Computed values

* Mg<sub>5</sub>Ag<sub>2</sub>In<sub>4</sub> [Pbam, orthorhombic]: r²SCAN Mg–Ag nearest-neighbor distance 2.81 Å, Ag–In nearest-neighbor distance 2.89 Å, Mg–In nearest-neighbor distance 3.08 Å
* (H<sub>3</sub>O)<sub>2</sub>MgZr<sub>2</sub>(SO<sub>4</sub>)<sub>6</sub>·2H<sub>2</sub>O [P1, triclinic]: r2SCAN+rVV10 H–O nearest-neighbor distance 0.96 Å, S–O nearest-neighbor distance 1.43 Å, Mg–O nearest-neighbor distance 1.97 Å, Zr–O nearest-neighbor distance 1.99 Å
* KH<sub>3</sub>F<sub>4</sub> [R-3c, rhombohedral]: r²SCAN H–F nearest-neighbor distance 0.98 Å, K–F nearest-neighbor distance 2.70 Å
* La<sub>2</sub>IrZn [P2<sub>1</sub>/m, monoclinic]: r²SCAN Ir–Zn nearest-neighbor distance 2.77 Å, La–Ir nearest-neighbor distance 3.01 Å
* δ-GaSe [P63mc]: r2SCAN+rVV10 NN Ga–Ga separation 2.43 Å, Ga–Se nearest-neighbor distance 2.46 Å
* Gd<sub>3</sub>MgPdCd<sub>2</sub>Ga<sub>2</sub> [Amm2, orthorhombic]: r²SCAN Mg–Pd nearest-neighbor distance 2.74 Å, Cd–Ga nearest-neighbor distance 2.82 Å, Gd–Pd nearest-neighbor distance 2.98 Å
* Mo<sub>2</sub>MnB<sub>2</sub> [P4/mbm, tetragonal]: r²SCAN NN B–B separation 1.84 Å, Mo–B nearest-neighbor distance 2.34 Å, Mn–B nearest-neighbor distance 2.35 Å
* Na<sub>3</sub>Ta<sub>3</sub>WN<sub>8</sub> [R-3m, rhombohedral]: r²SCAN W–N nearest-neighbor distance 2.04 Å, Ta–N nearest-neighbor distance 2.09 Å, Na–N nearest-neighbor distance 2.51 Å
* Mg<sub>2</sub>PtZn [Cmcm, orthorhombic]: r²SCAN NN Zn–Zn separation 2.48 Å, Pt–Zn nearest-neighbor distance 2.53 Å, Mg–Pt nearest-neighbor distance 2.67 Å
* Ta<sub>4</sub>Mo [I4/m, tetragonal]: r²SCAN Ta–Mo nearest-neighbor distance 2.77 Å
* CaLa<sub>3</sub>Bi<sub>4</sub> [Pm-3m, cubic]: r2SCAN+rVV10 Ca–Bi nearest-neighbor distance 3.30 Å, La–Bi nearest-neighbor distance 3.30 Å
* MgTi<sub>4</sub>Rh<sub>5</sub> [P4/mmm, tetragonal]: r²SCAN Ti–Rh nearest-neighbor distance 2.60 Å, Mg–Rh nearest-neighbor distance 2.76 Å